According to r²SCAN+rVV10, ordered Hg₀.₂₅Cd₀.₇₅S in Pmn2₁ has a bulk modulus of 62 GPa.

At the r²SCAN+rVV10 level, a neutral Te vacancy in Nb₂Te₃ (niobium telluride) in C2/m (4i site at (0.38, 0, 0.85), Te-rich conditions) shows a unrelaxed formation energy of 2.75 eV and a change of net moment of 0.0 μB.

At the r2SCAN level, γ-MnS in P63mc shows a distance to the next valence band of its spin of 0.00 eV.

According to r2SCAN, RhIrZn₄Si₂ (rhodium iridium zinc silicide) in P6̄m2 has a wavelength (dip in reflectance) of 540 nm and a reflectance (dip in reflectance) of 40 %.

At the r2SCAN level, the Mg-Ir-Al compound Mg₂IrAl₃ in R3̄m shows a states at the Fermi level of 0.31 per eV per atom.

According to r2SCAN, the Ir-In-Sn compound IrInSn₂ in Cmcm has a permittivity at 633 nm (ε1) of 7.1 and a permittivity at 633 nm (ε2) of 33.

At the r²SCAN+rVV10 level, K4PdAs2S8 in P-1 shows a bulk modulus of 19 GPa.

According to PBEsol+DMFT, FePbF₆ (iron lead fluoride) in R3̄ (keeping the FeSnF₆ lattice) has a largest lasting moment of a d shell in the paramagnet of 4.729 μB and a largest instantaneous moment of a d shell of 4.758 μB.

According to r2SCAN, the Sc-Sn compound Sc₃Sn₅ in Fddd has an energy of formation of -0.39 eV/atom.

According to r²SCAN with HSE06 band edges, H at an interstitial site in Sc₂In₄O₉ (scandium indium oxide) in P3̄c1 (remark: further charges may be stable) has a transition level above valence band (+1/-1) of 3.95 eV and a transition level below conduction band (+1/-1) of 0.06 eV.

At the r²SCAN+rVV10 level, Ba₂CuAsP in Pmmn shows an absorption of a small sphere in water (400 to 700 nm) of 16 μm²/μm³ and an absorption of a small sphere in water (700 to 1350 nm) of 7.5 μm²/μm³.

At the r2SCAN level, the Ba-Sr-In compound BaSr₃In₃ in R3̄m shows a nearest neighbours (Sr–In) of 3.53 Å and a nearest neighbours (Ba–In) of 3.56 Å.

According to r2SCAN, the Cr-Pt-Ga compound Cr₂Pt₉Ga in P4/mmm has a states at the Fermi level of 1.05 per eV per atom.

According to r²SCAN+rVV10, BaCa2CdS4 in Cmcm has an electrons per atom (filled shells, Ba 5p) of 6.0, a band centre from the valence band top (filled shells, Ba 5p) of -12.14 eV, an electrons per atom (filled shells, Cd 4d) of 10, a band centre from the valence band top (filled shells, Cd 4d) of -8.00 eV, an electrons per atom (filled shells, S 3p) of 5.4 and a band centre from the valence band top (filled shells, S 3p) of -1.53 eV.

According to r²SCAN+rVV10, the (101) Al₄GeSb₂Se surface in I4̄2m has a surface energy of 0.82 J/m2.

According to r²SCAN+D3(BJ), ordered ZrSSe₀.₅Te₀.₅ in P3m1 (remark: without LO-TO splitting) has a top optical phonon of 322 cm-1.

At the MS-B86bl level, the Cu-Ag-In compound CuAg₄In₃ in P6̄m2 (keeping the AuAg₄In₃ lattice) (remark: doubtful) shows a density of states within about 0.2 eV of the Fermi level of 0.383 states/eV per atom.

At the r²SCAN+U+rVV10 level, InSn2VCl8 in P-1 shows an energy above hull of 86 meV/atom, a density of 3.58 g/cm³ and a formation energy with spin-orbit coupling of -1.201 eV/atom.

At the r2SCAN level, the La-Rh-Pd-Sn compound LaRhPdSn in P3̄m1 shows a width of hyperbolic range of 0.00 eV and a mean interband ε2 from 800 to 2500 nm of 21.

According to r2SCAN, the La-Au-In compound LaAu₄In in F4̄3m has a unscreened plasma energy of free electrons of 1.58 eV, a lowest plasmon of 9.66 eV, a plasmonic quality −ε1/ε2 at 633 nm of 0.54, a sunlight absorbed by an opaque piece of 33 %, a daylight through a 10 nm film of 23 % and a mean interband ε2 from 800 to 2500 nm of 68.

At the HSE06 with spin–orbit coupling level, ordered Hf₀.₇₅Zr₀.₂₅S₂ in R3̄m shows a undoped Seebeck coefficient (a, 900 K) of -445 μV/K and a undoped Seebeck coefficient (c, 900 K) of 267 μV/K.

According to r²SCAN+rVV10, Rb₂TbBiSe₄ (rubidium terbium bismuth selenide) in P2/m has an electron density of states mass of 0.49 m_e, an effective density of conduction states at 300 K of 8.6e+18 per cm³, a distance to the next conduction band of 0.59 eV, a hole mass of 0.86 m_e, a hole density of states mass of 1.6 m_e and an effective density of valence states at 300 K of 5.3e+19 per cm³.

According to r²SCAN+rVV10, In₉SnTe₆ (indium tin telluride) in I4/m has an electrons per atom (filled shells, In 5s) of 1.6, a band centre from the Fermi level (filled shells, In 5s) of -4.12 eV, an electrons per atom (filled shells, In 5p) of 1.4, an electrons per atom (filled shells, Sn 5s) of 1.8, a band centre from the Fermi level (filled shells, Sn 5s) of -6.16 eV and an electrons per atom (filled shells, Sn 5p) of 1.9.

According to r²SCAN0, Hf₃Br₂Cl₄ in P3m1 has a calculated band gap of 2.03 eV.